Task: estimate the a learned potential, harmonic, on a structure that the potential relaxed and DFT didn't result for Pr2C2Te in #15.
Answer: upper-to-lower edge frequency ratio of the lowest phonon band gap (machine-learning potential, 1 if no gap) 1.79, zero-point energy from a machine-learned potential 52.6 meV per atom and vibrational contribution to the entropy at T = 298 K (ML potential) 155.5 J/(mol K)